formula & functional & remark & result \\
\hline
Cu$_2$CdSiTe$_4$(110)/BaSnO$_3$(110) interface, lattice match 3 & r²SCAN+rVV10 with HSE06 band edges & - & valence offset (film less substrate) 2.77 eV; conduction offset (film less substrate) 1.33 eV \\
InAs(110)/CoCr$_2$O$_4$(110) interface & r²SCAN+rVV10 with HSE06 band edges & - & valence offset (film less substrate) 1.50 eV; conduction offset (film less substrate) -2.06 eV \\
SrF$_2$(110)/ZnSnAs$_2$(100) interface, lattice match 2 & r²SCAN+rVV10 with HSE06 band edges & - & valence offset (film less substrate) -5.78 eV; conduction offset (film less substrate) 2.64 eV \\
Ge(111)/RbLuO$_2$(0001) interface & r²SCAN+rVV10 with HSE06 band edges & - & valence offset (film less substrate) 0.871 eV; conduction offset (film less substrate) -3.63 eV \\
hexagonal MoTe$_2$(0001)/ZrS$_2$(0001) interface & r²SCAN+rVV10 with HSE06 band edges & - & valence offset (film less substrate) 0.875 eV; conduction offset (film less substrate) 0.413 eV \\
Rb$_2$TeCl$_6$(111)/Sb$_2$TeSe$_2$(0001) interface & r²SCAN+rVV10 with HSE06 band edges & - & valence offset (film less substrate) -1.61 eV; conduction offset (film less substrate) 0.957 eV \\
rhombohedral Al$_2$O$_3$(01$\bar{1}$2)/SiO$_2$(001) [I$\bar{4}$2d] interface & r²SCAN+rVV10 with HSE06 band edges & - & valence offset (film less substrate) 0.99 eV; conduction offset (film less substrate) 1.35 eV \\
Dy$_2$O$_3$(110)/Sb$_2$TeSe$_2$(0001) interface & r²SCAN+rVV10 with HSE06 band edges & 4f levels left out & valence offset (film less substrate) -1.41 eV; conduction offset (film less substrate) 3.58 eV \\
GdInO$_3$(11$\bar{2}$0)/BaPdS$_2$(110) interface & r²SCAN+rVV10 with HSE06 band edges & 4f levels left out & valence offset (film less substrate) -2.05 eV; conduction offset (film less substrate) 0.29 eV \\
Y$_2$Ge$_2$O$_7$(100)/SrY$_2$O$_4$(100) interface & r²SCAN+rVV10 with HSE06 band edges & - & valence offset (film less substrate) -2.23 eV; conduction offset (film less substrate) -1.70 eV \\
AlP(100)/Bi$_2$Ti$_4$O$_{11}$(100) interface & r²SCAN+rVV10 with HSE06 band edges & - & valence offset (film less substrate) 2.09 eV; conduction offset (film less substrate) 0.80 eV \\
SrCaSn(001)/MoSe$_2$(0001) interface & r²SCAN+rVV10 with HSE06 band edges & - & valence offset (film less substrate) 1.01 eV; conduction offset (film less substrate) 0.223 eV \\
Sm$_2$O$_2$S(0001)/ZnO(0001)A interface & r²SCAN+rVV10 with HSE06 band edges & 4f levels left out & valence offset (film less substrate) 0.943 eV; conduction offset (film less substrate) 2.35 eV \\
4H SiC(10-10) on Pmn21 Cu2CdGeS4(110) & r²SCAN+rVV10 with HSE06 band edges & - & valence offset (film less substrate) -0.78 eV; conduction offset (film less substrate) 0.66 eV \\
cubic PbTiO$_3$(100)/SmSI(0001) interface & r²SCAN+rVV10 with HSE06 band edges & 4f levels left out & valence offset (film less substrate) 1.20 eV; conduction offset (film less substrate) 0.73 eV \\
PbS(100)/WSe$_2$(0001) interface & r²SCAN+rVV10 with HSE06 band edges & - & valence offset (film less substrate) 0.75 eV \\
C2/c LaNbO4(010) on Cmc21 HfGeTe4(010) & r²SCAN+rVV10 with HSE06 band edges & - & valence offset (film less substrate) -3.00 eV; conduction offset (film less substrate) 1.61 eV \\
I4/mmm Th2N2Te(101) on P63/mmc MoTe2(0001) & r²SCAN+rVV10 with HSE06 band edges & - & valence offset (film less substrate) 0.877 eV; conduction offset (film less substrate) 1.71 eV \\
TiO$_2$(100) [P4$_2$/mnm]/Ca$_4$Al$_6$O$_{13}$(100) interface & r²SCAN+rVV10 with HSE06 band edges & - & valence offset (film less substrate) -0.80 eV; conduction offset (film less substrate) -3.02 eV \\
F-43m AlAs(100) on I-42d ZnSnAs2(100), fit 3 & DFT-HSE06 & not checked against measurements & valence offset (film less substrate) -0.71 eV; conduction offset (film less substrate) 0.61 eV \\
MgMoO$_4$(110)/InP(110) interface & r²SCAN+rVV10 with HSE06 band edges & - & valence offset (film less substrate) -2.73 eV; conduction offset (film less substrate) 1.00 eV \\
Pna21 ZnGeN2(010) on Pnma GeSe(001) & r²SCAN+rVV10 with HSE06 band edges & - & valence offset (film less substrate) -1.56 eV; conduction offset (film less substrate) 0.37 eV \\
CdF$_2$(110)/AgAlS$_2$(110) interface, lattice match 3 & r²SCAN+rVV10 with HSE06 band edges & - & valence offset (film less substrate) -3.52 eV; conduction offset (film less substrate) -1.48 eV \\
Al$_4$CO$_4$(110)/hexagonal BN(0001) interface & r²SCAN+rVV10 with HSE06 band edges & - & valence offset (film less substrate) -0.13 eV; conduction offset (film less substrate) -0.44 eV \\